First-principles data

DFT (r2SCAN) predicts that BaLa₂Mg (#99) has an interband ε2 (3 eV) of 6.1 and an interband ε2 (5 eV) of 2.5. DFT (r2SCAN) predicts that Sc₆PtCu₅ (#65) has an interband ε2 (0.5 eV) of 88, an interband ε2 (0.75 eV) of 33, an interband ε2 (1 eV) of 15, an interband ε2 (1.25 eV) of 11, an interband ε2 (1.5 eV) of 7.9 and an interband ε2 (2 eV) of 7.0. DFT (r2SCAN) predicts that ordered Hf₀.₅Zr₀.₂₅Ti₀.₂₅N (#10) has an interband ε2 (0.5 eV) of 71, an interband ε2 (0.75 eV) of 29, an interband ε2 (1 eV) of 12, an interband ε2 (1.25 eV) of 6.9, an interband ε2 (1.5 eV) of 5.1 and an interband ε2 (2 eV) of 3.1. DFT (r2SCAN) predicts that UPSe (#129) has an interband ε2 (0.5 eV) of 25, an interband ε2 (0.75 eV) of 19, an interband ε2 (1 eV) of 23, an interband ε2 (1.25 eV) of 15, an interband ε2 (1.5 eV) of 12 and an interband ε2 (2 eV) of 6.1. DFT (r2SCAN) predicts that Mg₂AgAu₄Zn (#123) has an interband ε2 (0.5 eV) of 53, an interband ε2 (0.75 eV) of 53, an interband ε2 (1 eV) of 32, an interband ε2 (1.25 eV) of 18, an interband ε2 (1.5 eV) of 17 and an interband ε2 (2 eV) of 14. DFT (r2SCAN) predicts that ordered Sr₀.₇₅Ca₀.₂₅Zn (#123) has an interband ε2 (3 eV) of 4.0 and an interband ε2 (5 eV) of 4.3. DFT (r2SCAN) predicts that WCo₂RuP₄ (#187) has an interband ε2 (3 eV) of 13 and an interband ε2 (5 eV) of 12. DFT (r2SCAN) predicts that ScIrGa (#189) has an interband ε2 (0.5 eV) of 81, an interband ε2 (0.75 eV) of 74, an interband ε2 (1 eV) of 48, an interband ε2 (1.25 eV) of 31, an interband ε2 (1.5 eV) of 19 and an interband ε2 (2 eV) of 10.